Calculated properties

At the PET-OMAD-S (machine-learned potential) level, Mg3TiB8 (P6/mmm) shows an average linear thermal expansion coefficient at 300 K of 4.178 ppm/°C, a macroscopic Grüneisen parameter at 300 K of 0.744, a constant-pressure heat capacity (Cp) at 300 K of 191.3 J/(mol K) and a 298.15 K entropy of 133.2 J/(mol K).